formula & space group & functional & remark & result \\
\hline
SrSn2Te3 & P-3m1 & B3PW91 & - & unit cell volume 207.8 Å³; number of formula units Z 1; volume per atom 34.64 Å³ \\
ReBiO4 & Cmcm & PET-MAD-S 1.6 (machine-learned potential) & - & unit cell volume 317.6 Å³; number of atoms in the cell 24 \\
LiAs3O8 & C2/m, #12 & r2SCAN & doubtful: two programs disagree under PBEsol & unit-cell volume 283.0 Å³; number of atoms in the cell 24 \\
ScNi4In & Cmmm, #65 & MACE-MPA-0 (machine-learned potential) & - & volume of the unit cell 175.5 Å³; number of atoms in the cell 12 \\